Computed values

Sn5Ni3Ca2 (No. 72) / DFT-r2SCAN / plasma frequency ω_p 3.38 eV / RMS Fermi velocity 4.87 ×10⁵ m/s / ρ_0λ product 22.4 ×10⁻¹⁶ Ω m² / smallest intraband plasma frequency 3.32 eV / plasma frequency along the direction where it is highest 3.45 eV / ρ × λ (best axis) 21.7 ×10⁻¹⁶ Ω m²
Pu2RuPt3Si4 (P-4m2) / DFT-r2SCAN / plasma frequency ω_p 2.15 eV / RMS Fermi velocity 2.44 ×10⁵ m/s / ρ_0λ product 29.3 ×10⁻¹⁶ Ω m² / smallest intraband plasma frequency 1.27 eV / plasma frequency along the direction where it is highest 2.48 eV / ρ × λ (best axis) 22.9 ×10⁻¹⁶ Ω m²
Y8PTe4Se3 (R-3m) / r²SCAN+rVV10 / plasma frequency ω_p 2.91 eV / RMS Fermi velocity 4.68 ×10⁵ m/s / ρ_0λ product 29.7 ×10⁻¹⁶ Ω m² / smallest intraband plasma frequency 2.16 eV / plasma frequency along the direction where it is highest 3.23 eV / ρ × λ (best axis) 25.0 ×10⁻¹⁶ Ω m²
Sn8Ag3Ba3 (No. 12) / DFT-r2SCAN / plasma frequency ω_p 3.26 eV / RMS Fermi velocity 6.18 ×10⁵ m/s / ρ_0λ product 31.6 ×10⁻¹⁶ Ω m² / smallest intraband plasma frequency 1.70 eV / plasma frequency along the direction where it is highest 4.02 eV / ρ × λ (best axis) 22.7 ×10⁻¹⁶ Ω m²
Rh4MgB4 (No. 137) / DFT-r2SCAN / plasma frequency ω_p 3.76 eV / RMS Fermi velocity 4.94 ×10⁵ m/s / ρ_0λ product 18.1 ×10⁻¹⁶ Ω m² / smallest intraband plasma frequency 3.64 eV / plasma frequency along the direction where it is highest 3.98 eV / ρ × λ (best axis) 16.6 ×10⁻¹⁶ Ω m²
LaNi2AsP (P4/nmm) / DFT-r2SCAN / plasma frequency ω_p 3.62 eV / RMS Fermi velocity 4.62 ×10⁵ m/s / ρ_0λ product 18.5 ×10⁻¹⁶ Ω m² / smallest intraband plasma frequency 2.66 eV / plasma frequency along the direction where it is highest 4.02 eV / ρ × λ (best axis) 14.7 ×10⁻¹⁶ Ω m²
OsMo2Ti8 (No. 12) / DFT-r2SCAN / plasma frequency ω_p 2.87 eV / RMS Fermi velocity 2.30 ×10⁵ m/s / ρ_0λ product 15.5 ×10⁻¹⁶ Ω m² / smallest intraband plasma frequency 2.77 eV / plasma frequency along the direction where it is highest 2.93 eV / ρ × λ (best axis) 14.2 ×10⁻¹⁶ Ω m²
Pt5LaSb (No. 148) / DFT-r2SCAN / plasma frequency ω_p 1.75 eV / RMS Fermi velocity 2.37 ×10⁵ m/s / ρ_0λ product 41.6 ×10⁻¹⁶ Ω m² / smallest intraband plasma frequency 1.72 eV / plasma frequency along the direction where it is highest 1.77 eV / ρ × λ (best axis) 41.0 ×10⁻¹⁶ Ω m²